Crystal & Symmetry & Method & Electron band mass [mₑ] \\
\hline
orthorhombic Be1 Cd2 Se1 Te3 Zn1 & Amm2 & PBEsol+D3(BJ) & 0.09 \\